With r2SCAN+rVV10 with HSE06 band edges, we obtain for SrSe(100)/PbSe(100) a valence offset (film less substrate) of -1.15 eV and a conduction offset (film less substrate) of 1.48 eV.

With r2SCAN, we obtain for TiMnPt6 (space group P4/mmm) an energy of formation of -0.75 eV/atom.

Calculations on hexagonal CsNiF3 (space group P63/mmc) with r2SCAN+U yield an effective density of valence states at 300 K of 1.1e+21 per cm³, a distance to the next valence band of its spin of 0.00 eV and a distance to the valence top of the other spin of 0.12 eV.

Calculations on Fr2WF6 (space group I4/mmm) with r2SCAN+U shifted to the HSE06 gap yield a calculated onset above band gap of 4.41 eV, an onset of direct absorption at 10 per μm of 6.58 eV, a direct absorption at 589 nm of 0.00 per μm and an efficiency of an ideal solar cell 0.5 μm thick by direct absorption of 0.0 %.

With Boltzmann equation in r2SCAN, we obtain for HgGa4Sb4Te (space group R3m) a share of the lattice thermal conductivity that is tunnelling between modes at 300 K by the Boltzmann equation in r2SCAN of 2.63 %, a ratio of the best direction's lattice thermal conductivity to the worst's at 300 K by the Boltzmann equation in r2SCAN of 3.71, a lattice thermal conductivity in its worst direction at 300 K by the Boltzmann equation in r2SCAN of 1.30 W/(m K), a mean width of the phonons, as a share of their frequency, at 300 K by the Boltzmann equation in r2SCAN of 2.28 % and a mean lattice thermal conductivity at 300 K by the Boltzmann equation in r2SCAN of 3.64 W/(m K).

Calculations on Tl2PbVCl6 (space group P-1) with r2SCAN+U+rVV10 yield a sizes of spin moments (with spin-orbit coupling, V) of 2.47 μB.

Calculations on YRuSi (space group Pnma) with r2SCAN yield a vibrational free energy (50 K) of 36 meV/atom, a vibrational free energy (100 K) of 33 meV/atom, a vibrational free energy (200 K) of 18 meV/atom, a vibrational free energy (298 K) of -9 meV/atom, a vibrational free energy (600 K) of -131 meV/atom and a vibrational free energy (1000 K) of -352 meV/atom.

Calculations on Ba2NiSn6 (space group P-3m1) with r2SCAN yield an energy of formation of -0.47 eV/atom.

Calculations on ScPS (space group Pnma) with r2SCAN yield a field gradient Vzz (Sc) of 1.06 ×10²¹ V/m², a field gradient's asymmetry (Sc) of 0.62, a quadrupole coupling size (Sc) of 5.65 MHz, a highest NQR line (Sc) of 1.16 MHz, a field gradient Vzz (P) of -10.1 ×10²¹ V/m² and a field gradient's asymmetry (P) of 0.54.

Calculations on Ho4NiB14 (space group P4/mnc) with r2SCAN yield a field gradient Vzz (Ni) of 5.05 ×10²¹ V/m², a field gradient's asymmetry (Ni) of 0.00, a quadrupole coupling size (Ni) of 19.8 MHz and a highest NQR line (Ni) of 9.90 MHz.

With r2SCAN+rVV10, we obtain for SrYb2SbBr3 (space group P4/mmm) an electron density of states mass of 0.52 m_e, an effective density of conduction states at 300 K of 9.4e+18 per cm³, a distance to the next conduction band of 0.00 eV, a hole mass of 5.1 m_e, a hole density of states mass of 5.4 m_e and an effective density of valence states at 300 K of 3.1e+20 per cm³.

With r2SCAN+U, we obtain for rhombohedral BiFeO3 (space group R3c) (remark: without LO-TO splitting) a top optical phonon of 654 cm-1. In the lab, it shows a highest zone-centre phonon of 598.84 cm⁻¹ (R3c, E mode, highest Raman-active mode).

Calculations on a substitutional Na impurity at the Si site in beta-trisilicon tetranitride with HSE06 yield a transition level above valence band (0/-1) of 1.04 eV, a transition level below conduction band (0/-1) of 4.73 eV, a transition level above valence band (-1/-2) of 1.74 eV, a transition level below conduction band (-1/-2) of 4.03 eV, a transition level above valence band (-2/-3) of 2.41 eV and a transition level below conduction band (-2/-3) of 3.36 eV.

With LDA, we obtain for a neutral Ge vacancy (next to 2 Ge and 2 Si) in Ge2Si3 (space group Imma) (50-atom cell, Ge-rich) (remark: doubtful: it includes the strain energy of another functional's geometry) a defect formation energy of 3.23 eV.

Calculations on a H interstitial paired with a substitutional N impurity at the O site in theta-aluminium oxide with PBE0 yield a transition level above valence band (+2/0) of 1.15 eV and a transition level above valence band (0/-2) of 6.20 eV.

With r2SCAN, we obtain for LaRh3PtB (space group P6/mmm) a colour CIELAB (L*) of 80, a colour CIELAB (a*) of -1, a colour CIELAB (b*) of 2 and a colour CIELAB (C*) of 2.